DFT results

- Zr4CuSe4S4 (F-43m): r2SCAN cell volume V (52 atoms) 1177 Å³, volume per atom 22.63 Å³
- MnZnTe₂ (R3̄m): CHGNet 0.3.0 (machine-learned potential) cell volume V (hexagonal axes, 12 atoms) 293.8 Å³
- ferroelectric lithium metatantalate (R3c): vdW-DF3-opt2 cell volume V (hexagonal axes) 316.8 Å³, number of formula units Z 6
- TlGeS (P3̄m1): r2SCAN+rVV10 cell volume V (6 atoms) 164.5 Å³, volume per atom 27.42 Å³
- Co₃Ni (I4/mmm): PBEsol cell volume V (Z = 2) 83.24 Å³
- ScPtCu (I4mm): WC cell volume V 93.61 Å³, number of formula units Z 2
- Cu3Au-type NaPb₃: PBEsol cell volume V 114.1 Å³, number of atoms in the cell 4
- TiAu₂ (I4/mmm): optPBE-vdW cell volume V 104.4 Å³, number of atoms in the cell 6
- V11Ir2Si3 (Pmm2): r2SCAN cell volume V 208.6 Å³, number of atoms in the cell 16, volume per atom 13.04 Å³
- Sr2TaSnO6 (P4/mmm): PBEsol cell volume V (Z = 1) 140.3 Å³
- Ba₈Ca (I4/mmm): PBEsol cell volume V (Z = 2) 1017 Å³
- PtB₂S₄ (I4/m): r2SCAN cell volume V (14 atoms) 232.5 Å³
- Cu₂Au₂TiO₄ (P2₁/m): r2SCAN+U cell volume V 879.1 Å³, number of formula units Z 8
- Ca₃Al₂As₄ (C2/c): r2SCAN cell volume V 870.8 Å³, number of formula units Z 4, volume per atom 24.19 Å³
- L12 TaCo₃ (Pm3̄m): r2SCAN cell volume V (4 atoms) 46.75 Å³, volume per atom 11.69 Å³
- TiNb2Mo3N6 (P3m1): PBEsol cell volume V (Z = 1) 120.1 Å³, volume per atom 10.01 Å³
- TaW2Mo (Pm): PET-OMAD-S (machine-learned potential) cell volume V (4 atoms) 64.08 Å³
- half-Heusler lanthanum platinum bismuthide (F4̄3m): RPBE cell volume V (Z = 4) 346.7 Å³
- paraelectric lithium metaniobate: vdW-DF-cx cell volume V (hexagonal axes) 322.9 Å³, number of atoms in the cell 30
- Ge₂S₃ (R3̄): r2SCAN+rVV10 cell volume V (hexagonal axes, 30 atoms) 637.4 Å³
- V₂FePd₅ (I4/mmm): SevenNet-0 (machine-learned potential) cell volume V (16 atoms) 231.3 Å³
- W₂Ti (Cmcm): PET-MAD-S 1.6 (machine-learned potential) cell volume V 192.8 Å³, number of formula units Z 4, volume per atom 16.07 Å³
- CdNpF6 (Fm-3m): r2SCAN cell volume V 675.5 Å³, number of formula units Z 4
- InSn (P6₃/mmc): WC cell volume V 114.8 Å³, number of atoms in the cell 4, volume per atom 28.71 Å³
- C15 CePt₂: HSE06+D3 cell volume V 445.7 Å³, number of formula units Z 8
- NiGe (P213): HSE06 cell volume V (Z = 4) 101.6 Å³, volume per atom 12.70 Å³
- InAuO (Cmme): revPBE cell volume V 267.9 Å³, number of atoms in the cell 12
- La₃BiSc₂Al₂O₁₂ (P4̄): SevenNet-0 (machine-learned potential) cell volume V (20 atoms) 243.8 Å³
- Zr3Cd (P4/mmm): r2SCAN cell volume V 90.32 Å³, number of atoms in the cell 4
- Ni2Pt7 (P-31m): r2SCAN cell volume V (9 atoms) 131.0 Å³, volume per atom 14.56 Å³
- NdTa₃O₉ (P2₁/m): r2SCAN cell volume V (26 atoms) 334.9 Å³
- AgAl (R-3m): PBE cell volume V (hexagonal axes) 101.7 Å³, number of atoms in the cell 6, volume per atom 16.96 Å³